Calculated properties

At the MACE-MPA-0 (machine-learned potential) level, tetragonal PdYAsP [P4/nmm, tetragonal] shows a maximum zone-centre phonon frequency ω_max of the modelled cell of 237.2 cm-1.